{"formula": "RaPtCm2O5", "sg": "P4/mbm", "xc": "r2SCAN", "effective mass of electrons [m_e]": 6.50}
{"formula": "SrCa2P2", "sg": "P-3m1", "case": "at 300 K", "xc": "r2SCAN+rVV10", "ω at 50% κph accumulation [1/cm]": 57, "ω at 90% κph accumulation [1/cm]": 168}
{"formula": "In3Sc5", "sg": "P4/mmm", "xc": "r2SCAN", "remark": "doubtful: it includes the strain energy of another functional's geometry", "formation energy from the elements [eV/atom]": -0.42}
{"formula": "Pd4CaSr", "sg": "F-43m", "xc": "r2SCAN", "real part of the dielectric constant at a wavelength of 633 nm": -6.3, "imaginary permittivity ε″ at 633 nm": 21}
{"formula": "Fe3Pb", "sg": "P63/mmc", "xc": "r2SCAN", "lowest optical phonon frequency at Γ (imaginary shown as negative) [1/cm]": 72.97}
{"formula": "AuTa5S", "sg": "F-43m", "xc": "r2SCAN", "remark": "metallic, and in good metals electrons carry most of the heat", "bulk modulus divided by modulus of rigidity": 2.43, "vl [km/s]": 4.50, "transverse elastic wave velocity vt [km/s]": 2.32, "average speed of sound [km/s]": 2.60, "T_Debye [K]": 297, "amorphous limit of the lattice thermal conductivity [W/m-K]": 0.75}
{"formula": "Pt3CuAg2", "sg": "P-3m1", "case": "(0001) surface, sites: 1", "xc": "RPA, on RPBE's structures", "E_ads(O) from the RPA [eV]": 1.28, "ΔE_ads of OH at the RPA level [eV]": 0.74, "atomic oxygen adsorption energy minus OH adsorption energy within the random-phase approximation (RPA) [eV]": 0.54}
{"formula": "Co2Fr6O5", "sg": "Cm", "xc": "r2SCAN+U+rVV10", "ΔE_hull [meV atom⁻¹]": 9, "volumetric mass density [g/cc]": 7.39, "ΔEf with SOC [eV/atom]": -1.250}
{"formula": "Cu2ZrCa", "sg": "P4/mmm", "case": "Cu(Zr)⁰, 32-atom simulation cell", "xc": "HSE06", "density of states N(E) averaged over approximately EF ± 0.4 eV [states/eV per atom]": 0.632}
{"formula": "Tl2(C2H2O4)(C2O4)", "sg": "P21/c", "xc": "r2SCAN+rVV10", "bulk modulus divided by modulus of rigidity": 2.22, "vl [km/s]": 3.07, "transverse elastic wave velocity vt [km/s]": 1.63, "average speed of sound [km/s]": 1.82, "T_Debye [K]": 235, "amorphous limit of the lattice thermal conductivity [W/m-K]": 0.66}
{"formula": "SnCu2BaS4", "sg": "P3121", "xc": "r2SCAN", "remark": "signs depend on the cell's orientation", "piezoelectric tensor component e11 [C/m2]": 0.14, "piezoelectric tensor component e14 [C/m2]": -0.03}
{"formula": "UBe2Ba2O6", "sg": "R-3m", "xc": "r2SCAN+U", "average net Bader charge per Ba atom [e]": 1.58, "average net Bader charge per Be atom [e]": 1.74, "average net Bader charge per U atom [e]": 2.56, "average net Bader charge per O atom [e]": -1.53}
{"formula": "Sc4SrO6", "sg": "Cmcm", "xc": "r2SCAN", "computed band gap Eg [eV]": 0.00}
{"formula": "Y2Ni2O5", "sg": "P42/m", "xc": "r2SCAN0", "mean atomic volume [Å³/atom]": 11.2}
{"formula": "GaZnAsS", "sg": "R3m", "case": "S(As)", "xc": "r2SCAN with HSE06 band edges", "donor level (+1/0) above Ev [eV]": 1.90, "donor level (+1/0) below Ec [eV]": 0.02}
{"formula": "C30H12F6N2O2S4", "sg": "P-1", "xc": "r2SCAN+rVV10 shifted to the HSE06 gap", "n(589 nm) at 51° from c": 1.75, "index of refraction at 589 nm along a principal axis tilted 49° from b": 2.21, "n (λ = 589 nm, E at 38° to a)": 6.46}
{"formula": "YLiRb2Cl6", "sg": "Fm-3m", "xc": "HSE06", "computed band gap Eg [eV]": 6.35}
{"formula": "CrSnSbO6", "sg": "P-31c", "xc": "r2SCAN+U", "asymptotic Curie temperature [K]": -20}
{"formula": "Ru5MnTi6", "sg": "Immm", "xc": "r2SCAN", "formation energy from the elements [eV/atom]": -0.73}
{"formula": "NpPaTlO6", "sg": "Imma", "xc": "r2SCAN", "5f-projected electron count per Pa site in the occupied bands": 1.5, "mean energy of the filled protactinium 5f states measured from the valence band edge [eV]": -2.14, "6d-projected electron count per Np site in the occupied bands": 1.6, "mean energy of the filled neptunium 6d states measured from the valence band edge [eV]": -3.52, "5f-projected electron count per Np site in the occupied bands": 3.6, "mean energy of the filled neptunium 5f states measured from the valence band edge [eV]": -1.61}
{"formula": "Sr3ScRhO6", "sg": "R-3c", "xc": "r2SCAN", "vibrational Helmholtz free energy at 50 K [meV atom⁻¹]": 57, "vibrational Helmholtz free energy at 100 K [meV atom⁻¹]": 56, "vibrational Helmholtz free energy at 200 K [meV atom⁻¹]": 46, "vibrational Helmholtz free energy at 298 K [meV atom⁻¹]": 27, "vibrational Helmholtz free energy at 600 K [meV atom⁻¹]": -66, "vibrational Helmholtz free energy at 1000 K [meV atom⁻¹]": -247}
{"formula": "HoCuGe", "sg": "P63mc", "xc": "r2SCAN", "phonon energy at which the cumulative resistivity at 77 K reaches 50% of its total [meV]": 14}
{"formula": "Au6Cu2Pd3", "sg": "P-1", "xc": "r2SCAN", "D(EF) with spin-orbit interaction [per eV per atom]": 0.30}
{"formula": "monoclinic CuAl(001) on a cubic SrTiO3(100) substrate", "xc": "r2SCAN+rVV10", "remark": "this method failed a lab check: work of separation", "ideal work of separation (W_sep) [J m⁻²]": 2.19}